DFT results

Compound  Symmetry  Functional  Remark  Result
NaCuTe  P4/nmm  HSE06+D3  -  total magnetic moment 0.00 μB/formula unit
Sr3MnTi2O9  P-3m1  r2SCAN+U  -  total spin moment 0.00 μB/formula unit
Mn3Co  P4/mmm  LDA (VWN)  doubtful  net magnetic moment 5.72 μB per formula unit
Zr4VCr2N7  C2/m  PW91  another spin order may be lower  magnetic moment 7.33 μB per formula unit
V2MoSnH  Ama2  DFT-r2SCAN  -  total magnetic moment per formula unit 0.00 μB
CrPt2Al4  R-3m  mBEEF  -  net magnetic moment 0.00 μB/formula unit
MnFeTi2O6  R3  DFT-r2SCAN  -  magnetic moment 1.0 μB/formula unit
AgPtPS2  P21/c  HSE06+D3  -  magnetic moment 0.00 μB per formula unit
VPtSe2Te2  P-3m1  vdW-DF-cx  another spin order may be lower  magnetic moment 1.25 μB per formula unit
Na2MnGe3O9  P63/m  DFT-r2SCAN  -  magnetic moment 0.00 μB/formula unit
SrCeN2  Pmmm  DFT-r2SCAN  -  net moment per formula unit 0.00 μB
CuCr2As2S4  P3m1  DFT-r2SCAN  -  total magnetization 0.00 μB per formula unit
NpOI  P4/nmm  DFT (LDA)  other calculations of this phase find no net moment  total magnetic moment 4.00 μB/formula unit
NaFeO3  R-3  DFT-PBEsol  -  total spin moment per formula unit 0.00 μB
RhNi7  Fm-3m  DFT-r2SCAN  -  magnetic moment per formula unit 6.08 μB
Co3Cu7  C2/m  DFT-r2SCAN  another spin order may be lower  total spin moment 5.29 μB/formula unit
NaSbSe2  C2/c  DFT-PBE  -  magnetic moment 0.00 μB/formula unit
Zr5CuSb3  P63/mcm  DFT-r2SCAN  -  magnetic moment 0.00 μB/formula unit
HfZr4C4  P63/mmc  DFT-r2SCAN  -  total magnetic moment 0.00 μB per formula unit
TiC2  P6/mmm  DFT-PBE  -  net magnetic moment 0.00 μB/formula unit
PbTe2  P-3m1  r2SCAN+rVV10  -  magnetic moment 0.00 μB per formula unit
Bi2FeGaO6  R3  DFT-r2SCAN  other calculations of this phase find no net moment  magnetic moment 5.0 μB per formula unit
BaMnGe  P4/nmm  DFT-r2SCAN  -  magnetic moment 0.00 μB/formula unit
Ni2Cu7Zn7Al3  R3m  DFT-r2SCAN  -  net magnetisation per formula unit 0.00 μ_B
ZnIn22SnO32  P-42m  r2SCAN+rVV10  -  total spin moment 0.00 μB/formula unit
CsNbF6  P63mc  DFT-PBE  -  magnetic moment 0.00 μB per formula unit
wurtzite MnN  -  DFT-r2SCAN  the magnetic order is undecided  total spin moment 0.00 μB per formula unit
Sr2NiAgAs2  P-6m2  DFT-r2SCAN  -  magnetic moment 0.15 μB/formula unit
Yb2SnTaO6  C2/m  DFT-r2SCAN  -  magnetic moment 1.0 μB per formula unit
Cs2MgBr4  Pnma  r2SCAN+rVV10  -  net moment 0.00 μB/formula unit
L10-ordered MnGa  -  DFT-PBE  other calculations of this phase find no net moment  net moment per formula unit 2.53 μB
W2Os5B4  R-3m  DFT-PBE  -  net magnetic moment 0.00 μB/formula unit